DFT results

formula & symmetry & case & method & result \\
\hline
TaCoAs & #62 & - & DFT-r2SCAN & max. atomic moment 0.80 Bohr magnetons; J$_{s}$ 0.22 T; magnitude of the spin polarisation P at the Fermi energy 6 %; FM stabilisation energy against the most favourable competing order 15 meV per magnetic atom \\
Tl$_{2}$HgGeTe$_{4}$ & #121 & start: r²SCAN & G0W0@r²SCAN & G0W0-corrected r2SCAN minimum direct band gap 0.91 eV; G₀W₀/r²SCAN gap difference E$_{g}$(direct) − E$_{g}$(fundamental) 0.36 eV \\